When Al2NiFe (P4/mmm) is calculated with r2SCAN, the cell volume V is 47.04 Å³ and the number of formula units Z is 1.
When MoFeAs2 (Pmn21) is calculated with PBE, the cell volume V (Z = 2) is 123.4 Å³ and the volume per atom is 15.42 Å³.
When HfSi (Cmmm) is calculated with PBEsol, the cell volume V is 67.75 Å³ and the number of atoms in the cell is 4.
When ordered Ta0.5Nb0.5C (P4/mmm) is calculated with AM05, the cell volume V (4 atoms) is 43.71 Å³.
When BC8 C is calculated with revPBE, the cell volume V is 91.56 Å³ and the number of atoms in the cell is 16.
We ran PBE on Ti8Al4CN3 (P2/m) and found that its cell volume V is 215.1 Å³ and its number of atoms in the cell is 16.
When W2NbTaS8 (Pmm2) is calculated with r²SCAN+rVV10, the cell volume V is 226.2 Å³ and the number of formula units Z is 1.
When AlNiAg2F7 (Imma) is calculated with r²SCAN+U, the cell volume V is 548.7 Å³ and the number of atoms in the cell is 44.
When α-PbO2-type GeO2 is calculated with PBE, the cell volume V is 114.1 Å³ and the number of atoms in the cell is 12.
When PbGeCTe (R3m) is calculated with rVV10 (remark: doubtful), the cell volume V (hexagonal axes) is 340.7 Å³ and the number of formula units Z is 3.
We ran LDA on Zn2YCa (Fm-3m) and found that its cell volume V is 342.4 Å³, its number of formula units Z is 4 and its volume per atom is 21.40 Å³.
When Ga2HgTe2 (P-6m2) is calculated with r2SCAN, the cell volume V (Z = 1) is 164.8 Å³.